Calculated properties

crystal & space group & system & functional & result \\
\hline
Ag$_2$AuSb & P4/mmm & - & DFT-r2SCAN & volume-normalized absorption cross section of a small nanosphere in water (400–700 nm) 19 μm²/μm³; volume-normalized absorption cross section of a small nanosphere in water (700–1350 nm) 4.6 μm²/μm³ \\
BiHgInS$_4$ & Imma & - & r²SCAN+rVV10 & hole mass along the a-axis 1.3 m0; c-axis hole mass m$_h$,c 1.6 m0; hole effective mass along b 1.8 m0 \\
wurtzite ZnSe & P63mc & Al on Zn's site, in the growth that favours it most & r²SCAN with HSE06 band edges & defect formation energy E^f for a mid-gap Fermi level -0.25 eV \\
Gd$_2$CoSi$_2$ & C2/m & - & DFT-r2SCAN & density of states at the Fermi level 0.58 per eV per atom \\
cubic perovskite BaMoO3 & Pm-3m & - & PET-OMAD-S (machine-learned potential) & average volume per atom 13.0 A^3/atom \\
MgScTa & I4mm & in the unit cell of MgScZr & HSEsol & DOS within ~0.2 eV of E$_F$ 0.596 states/eV per atom; avg. Fermi velocity v$_F$ 4.438 10⁵ m/s \\
Rb2CdGaSb2 & Ibam & - & r²SCAN+rVV10 & E$_{form}$ -0.45 eV atom⁻¹ \\
Rb2Mo2O7 & P-1 & - & r²SCAN shifted to the HSE06 gap & long-wavelength refractive index 1.89; high-frequency dielectric constant 3.56; index of refraction n for 589 nm light 1.93; Δn (long-wavelength limit) 0.095; Δn at 589 nm 0.110; reciprocal dispersive power 28 \\
Ba$_3$Mn$_2$ZrO$_9$ & P6$_3$/mmc & - & r²SCAN+U & hole effective mass m$_h$* in the (001) plane 1.9 m0; c-axis hole mass m$_h$,c 3.0 m0 \\
Hf$_4$ZrZn & P4/mmm & - & DFT-r2SCAN & bulk modulus B 104 GPa \\
perovskite lanthanum titanium trioxide & Pnma & (001) surface plane & r²SCAN+U & adsorption energy E$_{ads}$ of CO on a surface metal or metalloid cation -1.26 eV \\
La$_2$SnO$_5$ & Pnma & - & DFT-r2SCAN & K/μ 2.42; longitudinal speed of sound 5.88 km/s; S-wave velocity V$_S$ 3.04 km/s; mean sound velocity v$_m$ 3.40 km/s; θ$_D$ 407 K; amorphous limit of the lattice thermal conductivity 1.1 W m-1 K-1 \\
Ag$_2$InGaTe$_4$ & I$\bar{4}$ & - & Boltzmann equation in r²SCAN & coherence fraction κ$_C$/(κ$_P$ + κ$_C$) at 300 K from r2SCAN BTE calculations 4.53 %; lattice thermal conductivity anisotropy ratio κ$_{max}$/κ$_{min}$ at 300 K (BTE, r2SCAN) 1.02; lattice thermal conductivity along the least conductive direction at 300 K (BTE, r2SCAN) 1.67 W m-1 K-1; average relative linewidth ⟨Γ/ω⟩ at 300 K from the r2SCAN phonon Boltzmann equation 4.00 %; BTE-calculated mean phonon thermal conductivity κ$_{ph}$ at 300 K using the r²SCAN functional 1.69 W m-1 K-1; mean phonon thermal conductivity κ$_{ph}$ at 300 K and 50 nm grain size calculated with the r2SCAN functional 0.7 W m-1 K-1 \\
Ga$_4$NPAs$_2$ & P3m1 & - & vdW-DF-C09 & DOS within ~0.2 eV of E$_F$ 0.070 states/eV per atom \\
CaMg$_8$Ga$_4$ & I4/mmm & - & DFT-r2SCAN & density of states at the Fermi level 0.34 per eV per atom \\
K$_4$CdPu$_3$O$_{12}$ & Im$\bar{3}$m & - & DFT-r2SCAN & energy above hull (E$_{hull}$) 9 meV atom⁻¹; cohesive energy 4.85 eV atom⁻¹; ρ 6.52 g/cm3; formation enthalpy with spin-orbit coupling -2.505 eV atom⁻¹ \\